Calculations on HfSnO4 in I41/amd with r2SCAN yield a unit cell volume of 311.6 Å³ and a number of atoms in the cell of 24.
With rVV10, we obtain for Sb$_{2}$O$_{3}$ (antimony trioxide) in P$\bar{1}$ a unit cell volume of 401.9 Å³ and a number of atoms in the cell of 20.
With HSE06, we obtain for CuBC$_{4}$N$_{4}$ (copper(I) tetracyanoborate) in P$\bar{4}$3m a unit cell volume (10 atoms) of 161.1 Å³.
Calculations on GaTiTaO$_{6}$ in P4$_{2}$nm with r2SCAN yield a unit cell volume of 192.6 Å³ and a number of formula units Z of 2.
With r2SCAN, we obtain for gamma-lithium thiophosphate a unit cell volume of 314.8 Å³ and a number of formula units Z of 2.
With PET-OMAD-S (machine-learned potential), we obtain for cubic zirconium nitride a unit cell volume of 94.23 Å³ and a number of atoms in the cell of 8.
With r2SCAN, we obtain for ThSbN in Cmcm a unit cell volume of 279.4 Å³ and a number of atoms in the cell of 12.
Calculations on Ag$_{4}$Au$_{4}$Ga$_{2}$Sb in C2/m with r2SCAN yield a unit cell volume of 399.6 Å³ and a number of atoms in the cell of 22.
Calculations on BaSrLa$_{8}$Mg$_{2}$ in I4/mmm with PBEsol yield a unit cell volume (24 atoms) of 847.4 Å³.
With PBEsol, we obtain for AgSnF$_{6}$ in P$\bar{1}$ (remark: doubtful) a unit cell volume of 123.3 Å³ and a number of atoms in the cell of 8.
Calculations on LiAl$_{2}$SbO$_{6}$ in R3 with r2SCAN yield a unit cell volume (hexagonal axes, Z = 3) of 282.3 Å³.
Calculations on In$_{2}$GaAlSb$_{4}$ in P3m1 with MACE-MPA-0 (machine-learned potential) yield a unit cell volume (8 atoms) of 262.7 Å³ and a volume per atom of 32.84 Å³.
Calculations on ScHf$_{2}$N$_{3}$ in P$\bar{3}$m1 with r2SCAN yield a unit cell volume (6 atoms) of 69.06 Å³.
Calculations on ordered BeSe$_{0.5}$S$_{0.5}$ in P$\bar{4}$m2 with LDA yield a unit cell volume (4 atoms) of 60.54 Å³.
With BEEF-vdW, we obtain for SrNiSi in P4/nmm a unit cell volume of 143.0 Å³ and a number of atoms in the cell of 6.
Calculations on LiLa$_{4}$MnO$_{8}$ in Cmmm with PBE+U yield a unit cell volume of 377.7 Å³ and a number of formula units Z of 2.
Calculations on Au$_{3}$TaS$_{4}$ in P$\bar{4}$3m with r2SCAN yield a unit cell volume (Z = 1) of 209.2 Å³.
Calculations on CuAl$_{4}$Si in I4$_{1}$/amd with SevenNet-0 (machine-learned potential) yield a unit cell volume (24 atoms) of 405.5 Å³.
Calculations on Ca2MgPd2 in Immm with r2SCAN yield a unit cell volume (Z = 2) of 227.0 Å³.
With r2SCAN, we obtain for ZnAl$_{3}$SnN$_{5}$ in I$\bar{4}$ a unit cell volume of 924.8 Å³ and a number of atoms in the cell of 80.
With r2SCAN, we obtain for YGaO$_{2}$ in P3m1 a unit cell volume (72 atoms) of 1028 Å³ and a volume per atom of 14.28 Å³.
Calculations on Cs$_{2}$LiTlF$_{6}$ in Fm$\bar{3}$m with HSE06 yield a unit cell volume of 691.6 Å³, a number of atoms in the cell of 40 and a volume per atom of 17.29 Å³.
Calculations on MnZnTe$_{2}$ in P$\bar{4}$m2 with r2SCAN+rVV10 yield a unit cell volume of 112.1 Å³ and a number of formula units Z of 1.
Calculations on AlB$_{4}$N$_{4}$P in R3m with PBE yield a unit cell volume (hexagonal axes) of 240.6 Å³ and a number of atoms in the cell of 30.